formula & space group & case & functional & Seebeck coefficient at 900 K and a carrier concentration of 1e+18 cm⁻³ [μV K⁻¹] & Seebeck coefficient at 900 K and a carrier concentration of 1e+19 cm⁻³ [μV K⁻¹] & Seebeck coefficient at 900 K and a carrier concentration of 1e+20 cm⁻³ [μV K⁻¹] & Seebeck coefficient at 900 K and a carrier concentration of 1e+21 cm⁻³ [μV K⁻¹] \\
\hline
Zr2LaF11 & Ibam & conduction-band electrons & r2SCAN with spin–orbit coupling & -776 & -577 & -379 & -179 \\
Ni3Ti-type Pd3Hf & - & holes & HSE06 with spin–orbit coupling & 6 & 5 & 5 & 6 \\